First-principles data

Crystal; Symmetry; Method; Result
tetragonal Ca2Pd3AgSn4; P-4m2; r2SCAN; "occupation n_5p per Sn atom 3.1; tin 5p band centre (filled states only, Fermi level at zero) -2.82 eV"
orthorhombic La2Mg4PtAu; Amm2; r2SCAN; "occupation n_5d per La atom 2.7; lanthanum 5d band centre (filled states only, Fermi level at zero) -1.91 eV; occupation n_4f per La atom 0.2; lanthanum 4f band centre (filled states only, Fermi level at zero) -1.59 eV; occupation n_5d per Pt atom 9.2; platinum 5d band centre (filled states only, Fermi level at zero) -3.46 eV"
monoclinic CsK2In3Cl6; C2/m; r²SCAN+rVV10; "occupation n_5p per In atom 0.8; occupation n_3p per Cl atom 5.6; normalized first moment of the occupied Cl 3p projected density of states about the VBM -2.73 eV"
orthorhombic K2CaCdBi2; Ibam; r²SCAN+rVV10; "occupation n_6p per Bi atom 4.7; normalized first moment of the occupied Bi 6p projected density of states about the VBM -1.02 eV"
RhPt2Ge3; R-3c; r2SCAN; "occupation n_4p per Ge atom 2.6; germanium 4p band centre (filled states only, Fermi level at zero) -4.18 eV"
monoclinic Ta2O5; C2/m; r²SCAN+rVV10; "occupation n_5d per Ta atom 2.3; normalized first moment of the occupied Ta 5d projected density of states about the VBM -4.13 eV; occupation n_2p per O atom 4.9; normalized first moment of the occupied O 2p projected density of states about the VBM -2.81 eV"
C12H8CuIN2; P-1; r²SCAN+rVV10; "occupation n_2p per C atom 2.5; normalized first moment of the occupied C 2p projected density of states about the VBM -6.36 eV; occupation n_5p per I atom 5.5; normalized first moment of the occupied I 5p projected density of states about the VBM -2.57 eV"
cubic ordered Ta0.5Nb0.5Fe; Fm-3m; r2SCAN; "occupation n_5d per Ta atom 4.0; tantalum 5d band centre (filled states only, Fermi level at zero) -2.67 eV; occupation n_4d per Nb atom 4.3; niobium 4d band centre (filled states only, Fermi level at zero) -2.71 eV; occupation n_3d per Fe atom 6.8; iron 3d band centre (filled states only, Fermi level at zero) -2.17 eV"